Formula; Space group; Method; Result
BaLa2O2F4; #139; r2SCAN+rVV10; "conventional cell volume 305.5 Å³; number of formula units Z 2"
ordered AlP0.25As0.75; #156; GFN1-xTB (tight binding); "conventional cell volume 172.4 Å³; number of atoms in the cell 8; volume per atom 21.54 Å³"